Formula & Symmetry & Method & Result \\
\hline
Bi3 Ga1 Hf2 & P-4m2, #115 & GGA-PBEsol & unit cell volume 140.9 Å³; number of formula units Z 1; volume per atom 23.49 Å³ \\
beta-BeO & - & GGA-PBEsol & cell volume V 57.27 Å³; number of formula units Z 4 \\
β-Be$_3$N$_2$ & - & r²SCAN & unit cell volume 67.77 Å³; number of formula units Z 2 \\
Si & Ia-3, #206 & PW91 & volume of the conventional unit cell (16 atoms) 296.6 Å³; volume per atom 18.54 Å³ \\
Ag1 As1 Mg1 & P4/nmm, #129 & rMS-RPBEl & unit cell volume 115.1 Å³; number of formula units Z 2 \\
Ag1 Al1 Mg1 & Cmcm, #63 & PET-OMAD-S (machine-learned potential) & unit cell volume 218.9 Å³; number of atoms in the cell 12 \\
Au1 Cs1 Se2 Te1 & C2/c, #15 & PET-OMat-S (machine-learned potential) & unit cell volume (20 atoms) 730.5 Å³ \\
B1 Co2 Ga2 La1 & P4/mmm, #123 & r²SCAN & unit cell volume (6 atoms) 90.78 Å³; volume per atom 15.13 Å³ \\
BaZrO3 & I4/mcm & PET-OMat-S (machine-learned potential) & volume of the conventional unit cell (Z = 4) 303.8 Å³ \\
Co4 Ir1 Pt2 & R3m, #160 & MACE-MPA-0 (machine-learned potential) & unit cell volume (hexagonal axes) 277.2 Å³; number of atoms in the cell 21 \\
Cs3 Ga8 Mg1 & I-4m2, #119 & GGA-PBEsol & unit cell volume (24 atoms) 640.8 Å³ \\
Hg3 Te7 Zn4 & I-4m2, #119 & PBEsol+D3 & unit cell volume (28 atoms) 853.2 Å³; volume per atom 30.47 Å³ \\